First-principles data

- rhombohedral BaTiO3, +3% [0001] uniaxial strain, lateral dimensions fixed: PBE electron effective mass 1.29 electron masses; vs measured: unstrained BaTiO3 (P4mm): electron mass 6.5 m_e
- cubic ReO3 (No. 221): PET-OMAD-S (machine-learned potential) lowest optical phonon at the zone centre (negative if imaginary) 358.3 cm⁻¹
- NbW3Se8 (No. 44), +2% biaxial strain parallel to (010): LDA (remark: doubtful) density of states within about 0.4 eV of the Fermi level 0.257 states/eV per atom
- β-brass (CuZn): r2SCAN phonon-limited resistivity at 300 K 4.0 μΩ cm; vs measured: resistivity 6 μΩ cm (298 K)
- Ag2GeWSe6 (No. 146), neutral tungsten antisite on the silver site (site 1 of 2), pure-element reservoirs, 30-atom supercell: PBEsol formation energy 0.43 eV
- wurtzite GaN (P63mc), +0.75% biaxial strain in the (0001) plane: PBEsol lowest optical phonon at the zone centre (negative if imaginary) 137.0 cm⁻¹, mean lattice thermal conductivity at 300 K 209.5 W/(m K), lattice thermal conductivity across the c axis at 300 K 207.9 W/(m K), lattice thermal conductivity along the c axis at 300 K 212.6 W/(m K), mean lattice thermal conductivity at 300 K with a single isotope of each element 284.6 W/(m K); vs measured: GaN (P63mc): thermal conductivity 2 W/(cm K) (single crystal, 1e+18 carriers per cm³, in the basal plane, 298 K, n-type, laser flash), thermal conductivity 2 W/(cm K) (single crystal, 1e+18 carriers per cm³, along c, 298 K, n-type, laser flash); unstrained GaN (P63mc): thermal conductivity 220 W/(m K)
- FeAlO3 (R3c): r2SCAN+U formation energy -2.52 eV per atom
- MoN, (11-20)-oriented slab, ~9 Å thick, outermost Mo replaced by Ti: PBEsol magnetic moment 0.09 μB per atom